DFT results

* NaBi2TaO6 (R3), Zr atom occupying a Ta lattice site, 1 in 4: r²SCAN lattice parameter a 5.829 Å, unit cell dimension c 14.78 Å, ⟨dNN⟩ (dopant site, 6-fold coordination) 2.116 Å, volume change per atom 1.269 %
* Y2PdAu3Ga4 (P-4m2): r²SCAN lattice parameter a 4.261 Å, unit cell dimension c 10.60 Å
* TiCoAl (I4mm): r²SCAN lattice parameter a 2.819 Å, unit cell dimension c 10.12 Å
* PoGa2Se4 (I4/m): HSE lattice parameter a 7.796 Å, unit cell dimension c 6.440 Å, mass per unit volume 5.638 g/cm³, mean nearest-neighbor separation 2.495 Å, minimum interatomic distance 2.431 Å
* TiRu2MoN4 (P-3m1): r²SCAN lattice parameter a 2.889 Å, unit cell dimension c 11.03 Å, mass per unit volume 8.376 g/cm³, mean nearest-neighbor separation 2.120 Å, minimum first-shell distance around Mo 2.151 Å, longest Mo–neighbour distance in the first coordination sphere 2.151 Å
* Pb3CdSe4 (P4/mmm): r²SCAN lattice parameter a 4.309 Å, unit cell dimension c 12.09 Å, mass per unit volume 7.767 g/cm³, mean nearest-neighbor separation 2.918 Å, minimum first-shell distance around Cd 2.823 Å, longest Cd–neighbour distance in the first coordination sphere 3.047 Å
* AgCd2AlSe4 (Cm), -3% uniaxial strain along [100]: HSE lattice parameter a 15.00 Å, b 4.217 Å, unit cell dimension c 7.422 Å, mass per unit volume 5.253 g/cm³, mean nearest-neighbor separation 2.496 Å, minimum first-shell distance around Cd 2.576 Å
* ScAl3N4 (Pm), +3% biaxial strain in the (100) plane: r²SCAN lattice parameter a 4.883 Å, b 3.298 Å, unit cell dimension c 5.780 Å, mass per unit volume 3.246 g/cm³, mean nearest-neighbor separation 1.916 Å, minimum first-shell distance around N 1.862 Å